Simulation summary

According to r2SCAN+rVV10, YKTeSe [R3m] has an average Bader volume per K atom of 21.7 Å3, an average Bader volume per Y atom of 16.0 Å3, an average Bader volume per Te atom of 47.9 Å3 and an average Bader volume per Se atom of 40.9 Å3.
According to r2SCAN meta-GGA, Sc8CoAu2 [C2/m] has an average Bader volume per Sc atom of 14.0 Å3, an average Bader volume per Co atom of 38.9 Å3 and an average Bader volume per Au atom of 39.7 Å3.
At the r2SCAN+U level, KFeMo2O8 [P-3m1] shows an average Bader volume per K atom of 19.3 Å3, an average Bader volume per Fe atom of 7.4 Å3, an average Bader volume per Mo atom of 11.3 Å3 and an average Bader volume per O atom of 17.8 Å3.
According to r2SCAN+rVV10, Cs2Cu2HgCl6 [C2/m] has an average Bader volume per Cs atom of 37.7 Å3, an average Bader volume per Cu atom of 14.4 Å3, an average Bader volume per Hg atom of 20.2 Å3 and an average Bader volume per Cl atom of 29.9 Å3.
At the r2SCAN+rVV10 level, GeS [P21/m] shows an average Bader volume per Ge atom of 17.3 Å3 and an average Bader volume per S atom of 25.8 Å3.
At the r2SCAN meta-GGA level, In5IrSc6 [Immm] shows an average Bader volume per Sc atom of 12.6 Å3, an average Bader volume per Ir atom of 32.3 Å3 and an average Bader volume per In atom of 29.4 Å3.
According to r2SCAN+rVV10, AuLaTe2 [P-421m] has an average Bader volume per La atom of 22.3 Å3, an average Bader volume per Au atom of 29.3 Å3 and an average Bader volume per Te atom of 37.4 Å3.
According to r2SCAN meta-GGA, YSc2Ni4Ge4 [Immm] has an average Bader volume per Y atom of 14.8 Å3, an average Bader volume per Sc atom of 10.6 Å3, an average Bader volume per Ni atom of 14.2 Å3 and an average Bader volume per Ge atom of 19.2 Å3.
According to r2SCAN meta-GGA, Ru2Eu2O7 [Fd-3m] has an average Bader volume per Eu atom of 14.9 Å3, an average Bader volume per Ru atom of 10.8 Å3 and an average Bader volume per O atom of 12.1 Å3.
At the r2SCAN+rVV10 level, K2CuCl3 [Pnma] shows an average Bader volume per K atom of 20.2 Å3, an average Bader volume per Cu atom of 14.9 Å3 and an average Bader volume per Cl atom of 31.2 Å3.
At the r2SCAN meta-GGA level, Ir2Ti2La [I4/mmm] shows an average Bader volume per La atom of 21.8 Å3, an average Bader volume per Ti atom of 10.8 Å3 and an average Bader volume per Ir atom of 28.4 Å3.
According to r2SCAN meta-GGA, TiHf3Sc3N8 [R-3m] has an average Bader volume per Sc atom of 8.9 Å3, an average Bader volume per Hf atom of 10.6 Å3, an average Bader volume per Ti atom of 7.2 Å3 and an average Bader volume per N atom of 14.0 Å3.
At the r2SCAN meta-GGA level, Th2CeBa3N6 [C2/m] shows an average Bader volume per Ba atom of 24.8 Å3, an average Bader volume per Ce atom of 17.6 Å3, an average Bader volume per Th atom of 19.6 Å3 and an average Bader volume per N atom of 17.2 Å3.
According to r2SCAN meta-GGA, PtPd2Ta [I4/mmm] has an average Bader volume per Ta atom of 12.6 Å3, an average Bader volume per Pd atom of 15.3 Å3 and an average Bader volume per Pt atom of 18.1 Å3.
According to r2SCAN+rVV10, AgLa3GeTe7 [P63] has an average Bader volume per Ag atom of 22.1 Å3, an average Bader volume per La atom of 23.3 Å3, an average Bader volume per Ge atom of 18.8 Å3 and an average Bader volume per Te atom of 38.5 Å3.
According to r2SCAN meta-GGA, In5Y [Cmmm] has an average Bader volume per Y atom of 17.9 Å3 and an average Bader volume per In atom of 26.6 Å3.
According to r2SCAN meta-GGA, Ta3B2 [P4/mbm] has an average Bader volume per Ta atom of 13.7 Å3 and an average Bader volume per B atom of 10.9 Å3.
According to r2SCAN+rVV10, ordered Ba0.5Sr0.5Te2 [P4/nbm] has an average Bader volume per Ba atom of 28.4 Å3, an average Bader volume per Sr atom of 20.2 Å3 and an average Bader volume per Te atom of 42.5 Å3.
At the r2SCAN+rVV10 level, Mg2SrK3Cl9 [P-3m1] shows an average Bader volume per K atom of 23.5 Å3, an average Bader volume per Sr atom of 17.8 Å3, an average Bader volume per Mg atom of 5.4 Å3 and an average Bader volume per Cl atom of 33.9 Å3.
According to r2SCAN meta-GGA, Pt2PdLaSi2 [P-3m1] has an average Bader volume per La atom of 21.1 Å3, an average Bader volume per Pd atom of 15.2 Å3, an average Bader volume per Pt atom of 23.6 Å3 and an average Bader volume per Si atom of 12.5 Å3.
At the r2SCAN meta-GGA level, Al5AgPtSr [Imm2] shows an average Bader volume per Sr atom of 18.9 Å3, an average Bader volume per Pt atom of 38.9 Å3, an average Bader volume per Ag atom of 31.6 Å3 and an average Bader volume per Al atom of 13.0 Å3.
According to r2SCAN meta-GGA, SnGa8Zn6 [R-3] has an average Bader volume per Zn atom of 16.1 Å3, an average Bader volume per Ga atom of 17.7 Å3 and an average Bader volume per Sn atom of 25.8 Å3.
At the r2SCAN+rVV10 level, HfSnSe4 [C2/m] shows an average Bader volume per Hf atom of 13.2 Å3, an average Bader volume per Sn atom of 16.6 Å3 and an average Bader volume per Se atom of 32.1 Å3.
At the r2SCAN meta-GGA level, Ru2NbTaLa [I-4m2] shows an average Bader volume per La atom of 22.2 Å3, an average Bader volume per Ta atom of 17.1 Å3, an average Bader volume per Nb atom of 16.1 Å3 and an average Bader volume per Ru atom of 24.5 Å3.
According to r2SCAN+rVV10, PtCaCl6 [C2/c] has an average Bader volume per Ca atom of 14.1 Å3, an average Bader volume per Pt atom of 14.1 Å3 and an average Bader volume per Cl atom of 27.2 Å3.
According to r2SCAN meta-GGA, Pt2B [Pnma] has an average Bader volume per Pt atom of 17.4 Å3 and an average Bader volume per B atom of 5.5 Å3.
According to r2SCAN meta-GGA, Fr3B12H12Cl [R-3m] has an average Bader volume per Fr atom of 42.8 Å3, an average Bader volume per B atom of 6.7 Å3, an average Bader volume per H atom of 11.2 Å3 and an average Bader volume per Cl atom of 39.9 Å3.
At the r2SCAN meta-GGA level, CrNi3Rh4 [Pmma] shows an average Bader volume per Cr atom of 9.5 Å3, an average Bader volume per Ni atom of 10.6 Å3 and an average Bader volume per Rh atom of 14.9 Å3.
According to r2SCAN meta-GGA, SnAu4Mg5 [P4/mmm] has an average Bader volume per Mg atom of 6.0 Å3, an average Bader volume per Au atom of 30.3 Å3 and an average Bader volume per Sn atom of 36.1 Å3.
At the r2SCAN meta-GGA level, V2BiRb3O8 [P-3m1] shows an average Bader volume per Rb atom of 25.6 Å3, an average Bader volume per Bi atom of 17.2 Å3, an average Bader volume per V atom of 7.6 Å3 and an average Bader volume per O atom of 17.7 Å3.
According to r2SCAN meta-GGA, Cu5Ga3 [Cmcm] has an average Bader volume per Cu atom of 12.3 Å3 and an average Bader volume per Ga atom of 13.3 Å3.
At the r2SCAN meta-GGA level, Ga6Ni4Sr [P-6m2] shows an average Bader volume per Sr atom of 17.2 Å3, an average Bader volume per Ni atom of 14.4 Å3 and an average Bader volume per Ga atom of 15.2 Å3.